Q: What does DFT (LDA) give for VRu₃ (P6₃/mmc) (+3.6% [0001]/[11-20] shear strain)?
A: The density of states within about 0.2 eV of the Fermi level is 1.347 states/eV per atom.

Q: What does DFT-r2SCAN give for Ca3PdZn8 (R-3m)?
A: The shear modulus is 33.5 GPa, the Young's modulus is 86.5 GPa, the Poisson ratio is 0.29, the density is 5.73 g/cm³, the hydrostatic bulk modulus is 68.1 GPa and the universal anisotropy index is 0.30.

Task: estimate the DFT-r2SCAN result for Sr₂SnSi₂ (Cmmm).
Answer: electrons per atom (filled shells, Sn 5s) 1.7, band centre from the Fermi level (filled shells, Sn 5s) -6.92 eV, electrons per atom (filled shells, Sn 5p) 3.2, band centre from the Fermi level (filled shells, Sn 5p) -1.94 eV, electrons per atom (filled shells, Si 3p) 3.3 and band centre from the Fermi level (filled shells, Si 3p) -3.02 eV

Task: estimate the vdW-DF-cx result for YGaC (Cmcm).
Answer: formation energy -0.44 eV/atom

Task: estimate the r2SCAN+U ΔSCF, scaled to measurement result for calcium thioaluminate (I422).
Answer: estimated energy of Ce³⁺'s lowest 4f-5d absorption 3.22 eV

Task: estimate the r2SCAN+rVV10 result for CsCeHg₂Br₈ (P-1).
Answer: electrons per atom (filled shells, Cs 5p) 6.0, band centre from the valence band top (filled shells, Cs 5p) -8.38 eV, electrons per atom (filled shells, Ce 5d) 1.6, electrons per atom (filled shells, Ce 4f) 1.2, band centre from the valence band top (filled shells, Ce 4f) -0.29 eV and electrons per atom (filled shells, Hg 5d) 9.9

Q: What does DFT-PBEsol give for an indium substitutional on zinc (In_{Zn}) (8-fold site) in Au₅AgZn₄ (P4/mmm) (1/16 substitution)?
A: The density of states within about 0.4 eV of the Fermi level is 0.253 states/eV per atom.

Task: estimate the DFT-r2SCAN result for Re₅Co (Cmmm).
Answer: largest atomic moment 0.62 μB, magnetisation 0.00 T, size of the spin polarisation at Fermi level 0.00 % and lead of parallel spins over the best other order -11 meV per magnetic atom

Q: What does r2SCAN+rVV10 and r2SCAN give for BaSrMgAsP (Cmc21)?
A: The largest longitudinal e is 0.69 C/m², the largest longitudinal d is 20.9 pC/N, the largest shear d is 28.8 pC/N, the size of hydrostatic d is 6.6 pC/N, the largest longitudinal g is 138 mV m/N and the largest thickness coupling k2 is 6.4 %.

Q: What does r2SCAN+U+rVV10 give for Cs₂Tl₂MnCl₆ (C2/m)?
A: The volume is 33.4 Å³/atom.

Task: estimate the DFT-r2SCAN result for Mg₂In₆Ga (C2/m).
Answer: colour CIELAB (L*) 94, colour CIELAB (a*) 0.00, colour CIELAB (b*) -1 and colour CIELAB (C*) 1

Task: estimate the HSE06+D3(BJ) result for a free-standing 2D crystal of In₂Ga₄Te₃Se₃ (Cm) (2-layer stack) (remark: doubtful).
Answer: surface electron affinity 3.88 eV

Q: What does DFT-PBEsol give for Ag₂InGaGeO₆ (C2) (remark: doubtful)?
A: The static dielectric constant is 8.8.

Q: What does DFT-HSE06 give for Au₄ZnIn₂Sn₃ (P3m1)?
A: The computed band gap is 0.00 eV.

Task: estimate the r2SCAN+U result for InTiF₄ (C2/c).
Answer: electrons per atom (filled shells, In 5s) 1.7, band centre from the valence band top (filled shells, In 5s) -2.61 eV, electrons per atom (filled shells, In 5p) 0.5, band centre from the valence band top (filled shells, In 5p) -5.01 eV, electrons per atom (filled shells, Ti 3d) 1.9 and band centre from the valence band top (filled shells, Ti 3d) -3.76 eV

Q: What does r2SCAN+rVV10 give for KGdSiS₄ (P2₁)?
A: The shear modulus is 17.8 GPa, the Young's modulus is 44.5 GPa, the Poisson ratio is 0.25, the density is 3.43 g/cm³, the hydrostatic bulk modulus is 28.5 GPa and the universal anisotropy index is 0.92.

Q: What does DFT-PBEsol give for EuZn3In (I4mm)?
A: The bulk modulus is 61 GPa.

Task: estimate the r2SCAN+rVV10 with HSE06 band edges result for P41212 SiO2(101) on R-3 ZnPtF6(01-12).
Answer: valence offset (film less substrate) 0.11 eV and conduction offset (film less substrate) 3.40 eV

Task: estimate the DFT-r2SCAN result for double perovskite tricalcium tellurate.
Answer: shear modulus 68.8 GPa, Young's modulus 175 GPa, Poisson ratio 0.27, density 4.40 g/cm³, hydrostatic bulk modulus 125 GPa and universal anisotropy index 0.22

Task: estimate the DFT-r2SCAN result for Sr₃Cu₄Si₄ (Immm).
Answer: interband ε2 (3 eV) 7.7 and interband ε2 (5 eV) 7.1

Q: What does DFT-r2SCAN give for MnNi6Rh (P4/mmm)?
A: The formation energy is -0.08 eV/atom.

Task: estimate the r2SCAN with HSE06 band edges result for a vacancy on the scandium sublattice (V_{Sc}) in Y₃ScO₆ (R-3) (at (0, 0, 0.5) on the 3b Wyckoff position).
Answer: transition level above valence band (-2/-3) 2.04 eV and transition level below conduction band (-2/-3) 4.17 eV

Q: What does DFT-PBEsol give for Ti₅CrSe₆ (P-31m)?
A: The net magnetic moment is 0.14 μB/atom.

Q: What does DFT-r2SCAN give for BaAl2ZrO6 (P21/c) (+2.4% biaxial strain in the (001) plane)?
A: The energy relative to the unstrained cell is 8.456 meV/atom and the mean in-plane stress, positive in tension is 4.258 GPa.